First-principles data

PET-OMat-S (machine-learned potential) run on ZnPtHfMg (F-43m) finished: unit-cell volume = 275.1 Å³, number of atoms in the cell = 16
r2SCAN run on rock-salt CsF finished: unit-cell volume = 217.2 Å³, number of atoms in the cell = 8, volume per atom = 27.15 Å³